Formula, Space group, Case, Method, Remark, Result
Ti2MnCu, Fm-3m, "double counting: fixed, bands: pbesol, kelvin: 600", "PBEsol+DMFT at 600 K with a fixed double counting, paramagnetic", -, DMFT-calculated electronic gap of the paramagnet 0.0 eV; DMFT mass enhancement 1.17; Sommerfeld constant per formula unit calculated within DMFT 10.7 mJ/(mol K²); largest dynamically screened local magnetic moment along a single axis in the paramagnetic phase (DMFT) 0.17 μB; highest DMFT-calculated instantaneous local moment along the quantization axis 1.86 μB
Ruddlesden–Popper Sr2FeO3F(100) surface, -, "top layer Sr2FeO3F, then Sr2FeO3F", r2SCAN+U, -, change in distance of the outermost Sr atoms from the slab midplane on relaxation -0.19 Å; change in distance of the outermost Fe atoms from the slab midplane on relaxation -0.03 Å; change in distance of the outermost F atoms from the slab midplane on relaxation -0.46 Å
BaSr3S4, P4/mmm, "(111) surface, ending in BaS over SrS, from the bulk band edges", r2SCAN+rVV10, -, VBM depth below vacuum 4.65 eV
zinc oxysulphate (Zn3O(SO4)2), P21/m, -, r²SCAN, -, ρ 3.89 g/cm³; energy above the convex hull of competing phases 6 meV atom⁻¹; cohesive energy Ec 4.13 eV/atom
Pb2SiC, P3m1, -, r²SCAN, -, density of states within about 0.2 eV of the Fermi energy 0.454 states/eV per atom
CaMn3Ga4O12, Im-3, -, r2SCAN+U, -, calcium electric field gradient (Vzz) 0.00 ×10²¹ V/m²; manganese electric field gradient (Vzz) 11.0 ×10²¹ V/m²; quadrupole asymmetry parameter for manganese 0.30; magnitude of the Mn quadrupole coupling constant 87.8 MHz; highest-frequency Mn NQR line 25.9 MHz; gallium electric field gradient (Vzz) 0.29 ×10²¹ V/m²
Ba2InSn2, C2/m, -, HSE, -, calculated energy gap including spin-orbit interaction 0.00 eV
Y11Rh4Ga9, Cmmm, -, r²SCAN, -, "plasma energy ħω_p 3.16 eV; rms electron group velocity at EF 4.15 ×10⁵ m/s; λ × ρ0 23.1 ×10⁻¹⁶ Ω m²; ħω_p,min 1.63 eV; maximum plasma energy ħω_p 4.71 eV; best-axis ρλ 11.4 ×10⁻¹⁶ Ω m²"
Co3PdPt4, Cmmm, -, r²SCAN, -, on-site magnetic moment m_Pd 0.33 μB
InWO4, Cmmm, at 600 K, r2SCAN+U, -, a-axis lattice thermal conductivity 10 W/(m K); lattice thermal conductivity along the b axis 7.9 W/(m K); lattice thermal conductivity along the c axis 18 W/(m K)
BeAg2PbTe4, I-42m, -, r²SCAN, -, lowest ω_opt(Γ) (< 0 if imaginary) 32.01 1/cm
MgCdSn2As4, I-4, p-type transport, HSE06 + spin-orbit coupling, -, Seebeck coefficient S at T = 900 K and doping concentration 1e+18 cm⁻³ 574 μV/K; Seebeck coefficient S at T = 900 K and doping concentration 1e+19 cm⁻³ 445 μV/K; Seebeck coefficient S at T = 900 K and doping concentration 1e+20 cm⁻³ 258 μV/K; Seebeck coefficient S at T = 900 K and doping concentration 1e+21 cm⁻³ 113 μV/K
InGaP2(100) [zincblende (110)] on top of LaRhO3(001), -, -, r2SCAN+rVV10 with HSE06 band edges, -, valence band offset of InGaP2 with respect to LaRhO3 0.480 eV; conduction band offset of InGaP2 with respect to LaRhO3 0.114 eV
Zr3AlC, Cmcm, -, GGA-PBEsol, -, ρ 5.87 g/cm³; energy above the convex hull of competing phases 9 meV atom⁻¹; DOS(EF) 0.89 per eV per atom
AuIn5Se4S4, Cmm2, -, r2SCAN+rVV10, -, magnetization M 0.00 μB/atom
Sb2Se2S, R3m, -, r2SCAN+rVV10, has imaginary modes, largest imaginary phonon frequency -20 1/cm; maximum phonon frequency 260 1/cm; maximum ωLO(Γ) 260 1/cm
AcP2O6Cl, C2/c, -, r2SCAN + spin-orbit coupling, -, valence-band spin splitting Δv 0.00 meV; valence-band spin-splitting constant 0.00 eV Å; conduction-electron spin splitting 0.00 meV; linear spin-splitting coefficient of the conduction band 0.00 eV Å
YCoNi3Sn, P2/m, -, GGA-PBEsol, -, polycrystalline longitudinal sound velocity 5.484 km/s; transverse acoustic velocity vT in polycrystalline form 2.946 km/s; Debye temperature from elastic wave velocities 400.1 K
CaEuH2Cl2, P4mm, -, HSE, -, calculated E_gap 2.54 eV
C14H16O4Se, C2/c, -, r2SCAN+rVV10 shifted to the HSE06 gap, -, refractive index for 589 nm light polarised parallel to the b-axis 1.68; refractive index at 589 nm in a direction 3° from the a axis 1.73; index of refraction at 589 nm almost perpendicular to the ab-plane 2.05
Al/Si-doped ZrO2 glass (18 cation % Al and 6 cation % Si), -, -, r2SCAN+rVV10, a learned potential made the glass, mass density 5.019 g/cm³; modulus of elasticity in tension 137.789 GPa; cation coordination number (mean) 5.985; average nearest-neighbor bond length 2.067 Å; energy of formation ΔEf -3.542 eV/atom
Pb3C2Ge, Cm, -, r2SCAN+SOC, -, calculated E_gap 0.00 eV
gallium mononitride (GaN), -, Mg_{Ga}-P_{N} complex, HSE, Mg_Ga–P_N can rearrange into a lower defect, spin magnetic moment in the 0 charge state 1 μB; spin magnetic moment in the -1 charge state 0 μB
Ca2InVO6, P21/c, at 300 K, r²SCAN, -, lattice thermal conductivity κL 3.4 W/(m K); isotopically pure κph 3.4 W/(m K); phonon thermal conductivity for a grain size of 100 nm 2.8 W/(m K); phonon thermal diffusivity Dph 1.2 mm²/s; volumetric heat capacity at constant volume 2.82 MJ/(m³ K); heat-capacity-weighted anharmonic phonon linewidth as a percentage of frequency 4.4